Simulation summary

formula & symmetry & system & method & remark & result \\
\hline
cobalt gold sulfide (CoAuS$_2$) & No. 13 & - & r²SCAN & - & ΔE$_{hull}$ 68 meV/atom; cohesion energy 3.89 eV per atom; mass density 8.00 g/cm³; heat of formation with spin-orbit effects included -0.368 eV per atom \\
Ca-Au compound Ca$_2$Au$_3$ & No. 63 & - & r²SCAN & - & reflectance (λ = 450 nm) 40 %; reflectance (λ = 550 nm) 51 %; reflectance (λ = 633 nm) 51 %; reflectance (λ = 650 nm) 52 % \\
potassium lithium iridium oxide (KLi$_6$IrO$_6$) & No. 166 & - & r²SCAN & - & square root of the c-axis mean-square displacement (MSD) of O at 298 K 0.077 angstrom; u$_{rms}$,⊥c(O, 298 K) 0.081 angstrom \\
BiPdIrO6 & P42nm & - & r²SCAN & - & average volume of bismuth atoms by Bader partitioning 14.2 Å3; average volume of palladium atoms by Bader partitioning 12.1 Å3; average volume of iridium atoms by Bader partitioning 12.0 Å3; average volume of oxygen atoms by Bader partitioning 11.8 Å3 \\
Ni-Rh-Ir compound Ni$_3$RhIr & No. 2 & - & r²SCAN & - & Fermi-level DOS including spin-orbit effects 1.04 per eV per atom; cohesion energy calculated with SO coupling 5.05 eV per atom \\
CaTi3Bi4 & Fmmm & - & r²SCAN & - & calculated band gap E$_g$ 0.00 eV \\
V$_2$Ti$_4$Sr$_5$NaN$_{12}$ & No. 99 & double counting: fixed, bands: pbesol, kelvin: 600 & PBEsol+DMFT at 600 K with a fixed double counting & - & minimum of the magnetic-ion character at the VBM and at the CBM (DMFT, 0 if gapless or if the gap is set by a wide band) 0.00 % \\
Ag6Au5In & Immm & - & r²SCAN & - & Fermi-level DOS projected onto Ag 4d orbitals (per eV per Ag atom) 0.046; Fermi-level DOS projected onto Au 5d orbitals (per eV per Au atom) 0.074; Fermi-level DOS projected onto In 5s orbitals (per eV per In atom) 0.13; Fermi-level DOS projected onto In 5p orbitals (per eV per In atom) 0.48 \\
La-Ni-Ga-Sn compound La$_2$NiGa$_4$Sn$_2$ & No. 139 & - & r²SCAN & - & g(E$_F$) 0.42 per eV per atom \\
rock-salt ZnO & - & Be$_\text{i}$ defect & a hydrogen-like model (on r2SCAN's band mass) & a hydrogen-like estimate & donor ionization energy ΔE$_D$ from the conduction band edge 0.01 eV; min(E$_T$ − E$_V$, E$_C$ − E$_T$) for the deepest defect level 0.02 eV \\
Mg$_3$SeS$_2$ & No. 71 & - & r²SCAN & - & pressure coefficient of the band gap dE_g/dP 29.2 meV/GPa; calculated change in band gap per unit volumetric strain -2.18 eV; calculated derivative of the smallest direct gap with respect to ln V -2.27 eV; modulus of hydrostatic compression 74.5 GPa \\
TaN (11$\bar{2}$0) (P$\bar{6}$2m)/tetragonal InPS$_4$ (100) stack & - & - & r2SCAN+rVV10 & - & d$_{min}$ (film–substrate) 2.23 angstrom \\
Sr-Ca-Mg compound Sr$_2$Ca$_2$Mg$_3$ & No. 65 & - & r²SCAN & - & reflectance (λ = 450 nm) 55 %; reflectance (λ = 550 nm) 57 %; reflectance (λ = 633 nm) 58 %; reflectance (λ = 650 nm) 58 % \\
Eu2OCl3 & C2/m & - & r²SCAN & - & shortest Eu–O bond length 2.32 angstrom; shortest Eu–Cl bond length 2.80 angstrom \\
niobium silver carbide (Nb$_2$AgC) & No. 166 & - & GAM & - & density of states within about 0.2 eV of the Fermi energy 0.494 states/eV per atom; mean magnitude of the group velocity on the Fermi surface 4.354 10⁵ m/s \\
La2Cu2Ag & Cmmm & (010) surface & LDA & - & γ$_{surf}$ 1.07 J/m^2 \\
titanium cobalt germanide (TiCoGe) & No. 189 & -3.6% [11$\bar{2}$0] uniaxial strain & PBEsol & without LO-TO splitting & highest Γ-point phonon frequency 335 cm-1 \\
calcium ruthenium copper germanide (Ca$_2$RuCu$_3$Ge$_4$) & No. 115 & - & r²SCAN & - & average volume of calcium atoms by Bader partitioning 13.4 Å3; average volume of ruthenium atoms by Bader partitioning 20.4 Å3; average volume of copper atoms by Bader partitioning 15.5 Å3; average volume of germanium atoms by Bader partitioning 19.8 Å3 \\
silver copper gallium sulfide (AgCu$_2$GaS$_4$) & No. 121 & - & r²SCAN & metallic, and in good metals electrons carry most of the heat & electronic thermal conductivity from the Wiedemann–Franz law at 300 K 16 W m⁻¹ K⁻¹; B/G ratio 4.60; longitudinal wave velocity 4.70 km/s; transverse elastic wave velocity v$_t$ 1.93 km/s; mean sound velocity v$_m$ 2.19 km/s; θ$_D$ 243 K; minimum lattice thermal conductivity 0.66 W m⁻¹ K⁻¹ \\
Bi2Te2S & R3m & - & r2SCAN+rVV10 and r2SCAN & - & peak center of the strongest Raman line 68 cm-1; percentage of the total Raman spectral area in the strongest line 23; scattering efficiency of the most intense Raman band 76000 ×10⁻⁹ per cm per sr; total Raman scattering efficiency S 330000 ×10⁻⁹ per cm per sr; average high-frequency dielectric constant ε$_∞$ 19.67 \\
titanium aluminum nitride (Ti$_4$AlN$_2$) & No. 63 & - & r²SCAN & - & formation energy per atom -1.29 eV per atom \\
HfTiS4 & C2/m & sheet, 1 layer & r2SCAN+D3(BJ) & - & calculated E$_g$^dir 0.716 eV \\
In2AlGaS4 & Cm & - & LDA & - & CBM effective mass 0.25 m_e \\
La3ONS2 & C2/m & F on O's site, in the growth that favours it most & r2SCAN with HSE06 band edges & further charges may be stable & defect formation energy ΔH$_D$,q (q = +1, E$_F$ = E$_V$) -2.52 eV \\
CoFeS2 & Aem2 & - & r2SCAN+rVV10 & - & ΔE$_{hull}$ 65 meV/atom; cohesion energy 4.48 eV per atom; mass density 4.20 g/cm³ \\
Pb6CdS7 & I4/mmm & -0.5% biaxial strain in the (001) plane & r²SCAN & - & cell parameter a 4.180 angstrom; lattice parameter c 41.34 angstrom; mass density 7.264 g/cm³; mean NN distance 2.789 angstrom; minimum first-shell distance around Cd 2.620 angstrom; maximum first-shell Cd–neighbour separation r$_{max}$ 2.956 angstrom \\
cobalt bismuth oxide (CoBi$_2$O$_6$) & No. 162 & +0.8% [0001] uniaxial strain & SevenNet-l3i5 (machine-learned potential) & - & V/N 13.4 Å³ per atom \\
calcium indium oxide (Ca$_3$InO) & No. 221 & - & HSE06 & - & V/N 23.3 Å³ per atom \\
zirconium titanium selenide (Zr$_2$TiSe$_6$) & No. 12 & - & LDA & doubtful: it includes the strain energy of another functional's geometry & formation energy per atom -1.23 eV per atom \\
Pb4TiO6 & Cc & - & r²SCAN & signs depend on the cell's orientation & ionic contribution to the Pockels coefficient r$_{33}$ 4.52 pm/V; ionic contribution to the Pockels coefficient r$_{11}$ -2.67 pm/V; ionic contribution to the Pockels coefficient r$_{23}$ -2.01 pm/V; ionic contribution to the Pockels coefficient r$_{13}$ 1.62 pm/V; ionic contribution to the Pockels coefficient r$_{62}$ 1.32 pm/V; ionic contribution to the Pockels coefficient r$_{31}$ -1.70 pm/V \\
Ta-Rh compound Ta$_5$Rh & No. 65 & - & PBEsol & - & density of states within about 0.2 eV of the Fermi energy 0.744 states/eV per atom; modulus of rigidity (Hill average) 73.10 GPa; Hill-averaged Young's modulus 198.0 GPa; ħω_p (directional average) 5.669 eV; orientation-averaged ρλ product 8.977 10⁻¹⁶ Ω m²; ν$_{VRH}$ 0.354 \\
Nb-V-Cr compound NbV$_5$Cr$_6$ & No. 71 & - & r²SCAN & - & shortest V–Cr bond length 2.52 angstrom; shortest Nb–Cr bond length 2.61 angstrom \\